{"compound": "VGe₂Sb", "space_group": "R3m, rhombohedral", "method": "PET-MAD-S 1.6 (machine-learned potential)", "unit-cell volume (hexagonal axes) [Å³]": 237.0, "number of formula units Z": 3}
{"compound": "ordered Hf₀.₅Ti₀.₅Si", "space_group": "P2₁/m, monoclinic", "method": "DFT (r2SCAN)", "unit-cell volume [Å³]": 127.2, "number of atoms in the cell": 8}
{"compound": "BaAgO₂", "space_group": "P4/mmm, tetragonal", "method": "DFT (r2SCAN)", "unit-cell volume (Z = 1) [Å³]": 66.96}
{"compound": "Gd₂Pt₃Si₂", "space_group": "Pbam, orthorhombic", "method": "PBE+U", "unit-cell volume (Z = 2) [Å³]": 256.5, "volume per atom [Å³]": 18.32}
{"compound": "TlAgCd₂Se₂S₂", "space_group": "Fmm2, orthorhombic", "method": "DFT (r2SCAN)", "unit-cell volume (Z = 4) [Å³]": 869.4, "volume per atom [Å³]": 27.17}
{"compound": "Sn₃S₄Se₂", "space_group": "C2/m, monoclinic", "method": "PET-MAD-S 1.6+D3(BJ) (machine-learned potential)", "unit-cell volume (18 atoms) [Å³]": 432.9}
{"compound": "LaI", "space_group": "P63/mmc", "method": "r2SCAN+rVV10", "unit-cell volume (Z = 2) [Å³]": 131.2}
{"compound": "Sc3SbTe3", "space_group": "I4132", "method": "r2SCAN+rVV10", "unit-cell volume (56 atoms) [Å³]": 1592, "volume per atom [Å³]": 28.42}